Simulation summary

Compound & Space group & Case & Functional & Sommerfeld constant [mJ/(mol K²)] \\
\hline
WIrCo2 & - & (010) film, about 9 Å thick ({10-10} on the underlying hexagonal axes), with Rh for the outermost Ir & PBEsol+DMFT & 19.796 \\
NbW2Re4 & I4mm & - & PBEsol+DMFT & 13.034 \\